Computed values

1. Ni2NbBO6 (Pnma, orthorhombic): r²SCAN+U rigidity modulus 90.7 GPa, Young's modulus E 235 GPa, negative ratio of transverse to axial strain 0.30, crystallographic density D_x 5.38 g/cm^3, B 193 GPa, Ranganathan–Ostoja-Starzewski anisotropy index 0.09
2. Tm5Si2Sb2 (Cmce): r2SCAN rigidity modulus 43.3 GPa, Young's modulus E 107 GPa, negative ratio of transverse to axial strain 0.24, crystallographic density D_x 8.56 g/cm^3, B 68.6 GPa, Ranganathan–Ostoja-Starzewski anisotropy index 0.47
3. Ba5In4Te4S7 (Imm2): r2SCAN rigidity modulus 16 GPa, Young's modulus E 42 GPa
4. Co3CuSb12 (R-3, rhombohedral): r2SCAN rigidity modulus 50.2 GPa, Young's modulus E 125 GPa, negative ratio of transverse to axial strain 0.25, crystallographic density D_x 7.38 g/cm^3, B 83.2 GPa, Ranganathan–Ostoja-Starzewski anisotropy index 0.15
5. Na3Au5S4 (R-3m): r2SCAN rigidity modulus 9 GPa, Young's modulus E 25 GPa
6. MgAu2In2 (Pmmn, orthorhombic): r2SCAN rigidity modulus 27.6 GPa, Young's modulus E 74.4 GPa, negative ratio of transverse to axial strain 0.35, crystallographic density D_x 10.1 g/cm^3, B 80.5 GPa, Ranganathan–Ostoja-Starzewski anisotropy index 0.57
7. AgCuHgSiSe4 (I-4, tetragonal): r2SCAN rigidity modulus 19.0 GPa, Young's modulus E 51.5 GPa, negative ratio of transverse to axial strain 0.36, crystallographic density D_x 6.17 g/cm^3, B 59.9 GPa, Ranganathan–Ostoja-Starzewski anisotropy index 0.79
8. Zr2FeNi3 (R-3m): r2SCAN rigidity modulus 77.3 GPa, Young's modulus E 199 GPa, negative ratio of transverse to axial strain 0.29, crystallographic density D_x 8.08 g/cm^3, B 158 GPa, Ranganathan–Ostoja-Starzewski anisotropy index 0.19
9. Ag2HgGeSeS3 (Cm, monoclinic): r2SCAN rigidity modulus 15 GPa, Young's modulus E 42 GPa
10. C2H10CeCl3O3 (P-1, triclinic): r²SCAN+rVV10 rigidity modulus 7.0 GPa, Young's modulus E 19.0 GPa, negative ratio of transverse to axial strain 0.35, crystallographic density D_x 2.47 g/cm^3, B 19.5 GPa, Ranganathan–Ostoja-Starzewski anisotropy index 10
11. LaCuMgSe3 (P2_1/m, monoclinic): r2SCAN rigidity modulus 31.0 GPa, Young's modulus E 79.1 GPa, negative ratio of transverse to axial strain 0.27, crystallographic density D_x 5.58 g/cm^3, B 56.3 GPa, Ranganathan–Ostoja-Starzewski anisotropy index 0.40
12. Sr4SnO6 (R-3c, rhombohedral): r²SCAN+rVV10 rigidity modulus 55 GPa, Young's modulus E 140 GPa
13. NbPd2Cu (I4/mmm, tetragonal): r2SCAN rigidity modulus 69.1 GPa, Young's modulus E 186 GPa, negative ratio of transverse to axial strain 0.35, crystallographic density D_x 10.5 g/cm^3, B 204 GPa
14. Y10Al3Bi3 (P-62m): r2SCAN rigidity modulus 42.5 GPa, Young's modulus E 103 GPa, negative ratio of transverse to axial strain 0.22, crystallographic density D_x 5.83 g/cm^3, B 60.2 GPa, Ranganathan–Ostoja-Starzewski anisotropy index 0.05
15. BaCuSi3 (I4mm): r2SCAN rigidity modulus 52.5 GPa, Young's modulus E 126 GPa, negative ratio of transverse to axial strain 0.20, crystallographic density D_x 4.89 g/cm^3, B 70.2 GPa, Ranganathan–Ostoja-Starzewski anisotropy index 0.46
16. La4Co2Sn5 (C2/m, monoclinic): r2SCAN rigidity modulus 33 GPa, Young's modulus E 84 GPa